Calculated properties

Compound	Space group	System	Method	Remark	ΔH$_f$ [eV atom⁻¹]
NiPtAuZn	P4/mmm, No. 123	ferromagnetically ordered	LAK	doubtful: it includes the strain energy of another functional's geometry	-0.2
Li$_5$CoF$_8$	Cmmm, No. 65	-	r2SCAN+U	-	-2.9
D019 WIr$_3$	-	-	optB88-vdW	doubtful: it includes the strain energy of another functional's geometry	-0.4
Hf$_3$Rh$_4$	R-3, No. 148	-	DFT (r2SCAN)	-	-0.9